Calculated properties

Compound & Space group & Functional & Result \\
\hline
cubic ReTi & Pm$\bar{3}$m & r2SCAN & unit cell volume 29.93 Å³; number of atoms in the cell 2; volume per atom 14.97 Å³ \\
rhombohedral TaLaMg$_{2}$O$_{6}$ & R$\bar{3}$ & r2SCAN & cell volume (hexagonal axes, 30 atoms) 385.2 Å³; volume per atom 12.84 Å³ \\
hexagonal Zn$_{3}$Cs$_{2}$As$_{3}$ & P$\bar{6}$2m & PBE & cell volume V (8 atoms) 282.6 Å³ \\
cubic Mo$_{4}$ZrSc & F$\bar{4}$3m & SCAN & volume of the conventional unit cell 432.5 Å³; number of atoms in the cell 24 \\
AuCu3-type Pd$_{3}$La & - & r2SCAN & volume of the unit cell (4 atoms) 74.16 Å³ \\
SnGaH5 & Immm & r2SCAN & cell volume V (Z = 2) 165.8 Å³ \\
hexagonal Zr$_{4}$C$_{3}$Si & P6$_{3}$/mmc & PBEsol & volume of the unit cell 228.9 Å³; number of atoms in the cell 16; volume per atom 14.31 Å³ \\
tetragonal Cd$_{3}$Mg$_{2}$Se$_{5}$ & I$\bar{4}$m2 & HSE06 & conventional cell volume 558.6 Å³; number of formula units Z 2 \\